{"compound": "CuNiSc3Si", "space_group": "C2", "method": "r2SCAN meta-GGA", "mass per unit volume [g/cm3]": 4.51, "energy relative to competing phases [meV/atom]": 67, "cohesion energy [eV per atom]": 4.73, "electronic density of states at the Fermi level N(EF) [per eV per atom]": 0.75}
{"compound": "B6Rh2Ru4Ta3", "space_group": "P1", "method": "r2SCAN meta-GGA", "mass per unit volume [g/cm3]": 12.01, "energy relative to competing phases [meV/atom]": 8, "cohesion energy [eV per atom]": 7.05, "electronic density of states at the Fermi level N(EF) [per eV per atom]": 0.46}
{"compound": "Ge3Rh4Te5", "space_group": "R3", "method": "r2SCAN meta-GGA", "mass per unit volume [g/cm3]": 8.50, "energy relative to competing phases [meV/atom]": 114, "cohesion energy [eV per atom]": 4.12, "electronic density of states at the Fermi level N(EF) [per eV per atom]": 0.15}
{"compound": "AsAu2Cs", "space_group": "P4_12_12", "method": "r2SCAN meta-GGA", "mass per unit volume [g/cm3]": 6.98, "energy relative to competing phases [meV/atom]": 36, "cohesion energy [eV per atom]": 3.01}
{"compound": "BaFNaS", "space_group": "P4/nmm", "method": "r2SCAN meta-GGA", "mass per unit volume [g/cm3]": 3.89, "cohesion energy [eV per atom]": 4.37}
{"compound": "jeppeite (K2O13Ti6)", "method": "r²SCAN+rVV10", "mass per unit volume [g/cm3]": 3.61, "energy relative to competing phases [meV/atom]": -21, "cohesion energy [eV per atom]": 6.50, "lab value": "density 3.3 g/cm³ (single crystal, whiskers)"}
{"compound": "Cu4RbS4", "space_group": "I4/m", "method": "r2SCAN meta-GGA", "mass per unit volume [g/cm3]": 4.55, "cohesion energy [eV per atom]": 3.61, "electronic density of states at the Fermi level N(EF) [per eV per atom]": 0.704}
{"compound": "AsGaSSi", "space_group": "P-6m2", "method": "r²SCAN+rVV10", "mass per unit volume [g/cm3]": 3.80, "energy relative to competing phases [meV/atom]": 70, "cohesion energy [eV per atom]": 3.93}
{"compound": "BBe3Tc2", "space_group": "P6_3/mmc", "method": "r2SCAN meta-GGA", "mass per unit volume [g/cm3]": 7.03, "cohesion energy [eV per atom]": 5.35, "electronic density of states at the Fermi level N(EF) [per eV per atom]": 0.35}
{"compound": "BaHgPb", "space_group": "P6_3mc", "method": "r2SCAN meta-GGA", "mass per unit volume [g/cm3]": 8.81, "energy relative to competing phases [meV/atom]": -11, "cohesion energy [eV per atom]": 2.42, "electronic density of states at the Fermi level N(EF) [per eV per atom]": 0.09}
{"compound": "MgMn4Te5", "space_group": "C222_1", "method": "r²SCAN+rVV10", "mass per unit volume [g/cm3]": 5.96, "energy relative to competing phases [meV/atom]": 20, "cohesion energy [eV per atom]": 3.45}
{"compound": "Li4O3Rb2", "space_group": "I4/mmm", "method": "optB86b-vdW", "mass per unit volume [g/cm3]": 3.50, "energy relative to competing phases [meV/atom]": 31}
{"compound": "Ca3NaSbTe5", "space_group": "Cm", "method": "r2SCAN meta-GGA", "mass per unit volume [g/cm3]": 4.64, "energy relative to competing phases [meV/atom]": 27, "cohesion energy [eV per atom]": 3.47}
{"compound": "Li3Pt2", "space_group": "R-3m", "method": "r2SCAN meta-GGA", "mass per unit volume [g/cm3]": 9.45, "energy relative to competing phases [meV/atom]": 98, "cohesion energy [eV per atom]": 3.71, "electronic density of states at the Fermi level N(EF) [per eV per atom]": 0.31}
{"compound": "Cs2CuKO2", "space_group": "P4_2/mnm", "method": "r2SCAN meta-GGA", "mass per unit volume [g/cm3]": 4.28, "energy relative to competing phases [meV/atom]": 34, "cohesion energy [eV per atom]": 3.09}
{"compound": "Mn2NiO6Rb2", "space_group": "C2/m", "method": "r2SCAN meta-GGA", "mass per unit volume [g/cm3]": 4.98, "cohesion energy [eV per atom]": 4.51}
{"compound": "SrAlGeH", "space_group": "P3m1", "method": "r2SCAN meta-GGA", "mass per unit volume [g/cm3]": 4.02, "energy relative to competing phases [meV/atom]": -60, "cohesion energy [eV per atom]": 3.51}
{"compound": "Fe2LiNiO4", "space_group": "P1", "method": "r²SCAN+U", "mass per unit volume [g/cm3]": 5.37, "energy relative to competing phases [meV/atom]": 54}
{"compound": "AsLuO4", "space_group": "I4_1/amd", "method": "GGA-PBEsol", "mass per unit volume [g/cm3]": 6.859, "average nearest-neighbor distance [angstrom]": 1.798, "lattice parameter a [angstrom]": 6.974, "lattice constant c [angstrom]": 6.249, "mean bond length at the As site for 4-fold coordination [angstrom]": 1.708, "lab value": "a = 6.952, c = 6.23 Å (zircon)"}
{"compound": "Rb4MoO4(O2)", "space_group": "P1", "method": "r²SCAN+rVV10", "mass per unit volume [g/cm3]": 3.63, "energy relative to competing phases [meV/atom]": 57, "cohesion energy [eV per atom]": 4.24}
{"compound": "SrCo2AsN", "space_group": "Cmcm", "method": "r2SCAN meta-GGA", "mass per unit volume [g/cm3]": 6.61, "energy relative to competing phases [meV/atom]": 36, "cohesion energy [eV per atom]": 4.28, "electronic density of states at the Fermi level N(EF) [per eV per atom]": 0.50}
{"compound": "Al2As2PbSe", "space_group": "R3m", "method": "r2SCAN meta-GGA", "mass per unit volume [g/cm3]": 5.38, "energy relative to competing phases [meV/atom]": 80, "cohesion energy [eV per atom]": 3.61}
{"compound": "O3-NaO2Sc", "method": "r²SCAN+rVV10", "mass per unit volume [g/cm3]": 3.60, "energy relative to competing phases [meV/atom]": -199, "cohesion energy [eV per atom]": 5.92}
{"compound": "C", "space_group": "Fd-3m", "system": "uniaxial [001] strain of +1.6%", "method": "GGA-PBEsol", "mass per unit volume [g/cm3]": 3.502, "average nearest-neighbor distance [angstrom]": 1.547, "min. C–1NN distance [angstrom]": 1.547, "longest C–X distance (X = first-shell neighbor) [angstrom]": 1.547, "average strain perpendicular to the loading direction [%]": -0.172, "lab value": "unstrained C (diamond, Fd-3m): density 3.5 g/cm³ (300 K)"}
{"compound": "O1-CoO2", "space_group": "P-3m1", "method": "r²SCAN+rVV10", "mass per unit volume [g/cm3]": 5.22, "energy relative to competing phases [meV/atom]": 119, "cohesion energy [eV per atom]": 4.61}
{"compound": "Br6Cs2PbSn", "space_group": "Fm-3m", "method": "r²SCAN+rVV10", "mass per unit volume [g/cm3]": 4.49, "energy relative to competing phases [meV/atom]": 22, "cohesion energy [eV per atom]": 3.10}
{"compound": "LaMn3Rh4O12", "space_group": "Im-3", "method": "r²SCAN+U", "mass per unit volume [g/cm3]": 7.05, "energy relative to competing phases [meV/atom]": -24}
{"compound": "Rb4MnSeCl4", "space_group": "P3m1", "method": "r²SCAN+rVV10", "mass per unit volume [g/cm3]": 3.18, "energy relative to competing phases [meV/atom]": 48, "cohesion energy [eV per atom]": 3.44}
{"compound": "GaMg2Ni", "space_group": "Fm-3m", "method": "GGA-PBEsol", "mass per unit volume [g/cm3]": 4.71, "electronic density of states at the Fermi level N(EF) [per eV per atom]": 0.41}
{"compound": "GeO8Zr3", "space_group": "I-42m", "method": "GGA-PBE", "mass per unit volume [g/cm3]": 5.84, "energy relative to competing phases [meV/atom]": 3, "cohesion energy [eV per atom]": 6.91}
{"compound": "NaCaBi", "space_group": "Pnma", "method": "r2SCAN meta-GGA", "mass per unit volume [g/cm3]": 4.56, "energy relative to competing phases [meV/atom]": 34, "cohesion energy [eV per atom]": 2.62}
{"compound": "AlHO2", "space_group": "Cmc2_1", "method": "r²SCAN+D4", "mass per unit volume [g/cm3]": 3.15, "energy relative to competing phases [meV/atom]": 12, "lab value": "AlHO2 (phase not stated): density 3.01 g/cm³"}